{"formula": "Cr9Mn3S16", "sg": "R3m, #160", "xc": "DFT-r2SCAN", "Mn 3d orbital occupancy per atom": 5.3, "occupied Mn 3d band center relative to the Fermi level [eV]": -3.34, "Cr 3d orbital occupancy per atom": 4.7, "occupied Cr 3d band center relative to the Fermi level [eV]": -2.66, "S 3p orbital occupancy per atom": 4.8, "occupied S 3p band center relative to the Fermi level [eV]": -3.67}